Calculated properties

We ran r²SCAN on hexagonal C40 titanium disilicide (T = 300 K) and found that its phonon frequency below which 50% of the heat is carried for a grain size of 100 nm is 166 1/cm and its phonon frequency below which 90% of the heat is carried for a grain size of 100 nm is 291 1/cm.
We ran r²SCAN on IrCoV₂ in P4/mmm and found that its modulus of the Co atomic spin moment with SO coupling is 1.07 μ_B.
We ran PBEsol on GaAuCu₂S₄ in I-42m and found that its DOS within ~0.4 eV of EF is 0.558 states/eV per atom.
We ran r²SCAN on an Au₃Cu/CdS(000-1) stack and found that its specific interfacial energy is 0.63 J/m².
We ran r²SCAN on CuPt₂Co in P4/mmm and found that its lowest zone-centre optic mode frequency (negative when imaginary) is 82.15 1/cm.
We ran r2SCAN+U on Ca4NiO6 in R-3c (at 300 K) and found that its phonon frequency below which 50% of the heat is carried for a grain size of 100 nm is 111 1/cm and its phonon frequency below which 90% of the heat is carried for a grain size of 100 nm is 314 1/cm.
When ZnTe in P63mc is calculated with PBEsol+D3, the enthalpy of formation is -0.2 eV atom⁻¹. As measured, ZnTe (zincblende (B3), F-43m) has a formation enthalpy of -120 kJ/mol (298 K).
When CdMgSn₂Pb₂S₆ in C2 is calculated with PET-OMAD-S (machine-learned potential), the volume is 23 Å^3/atom.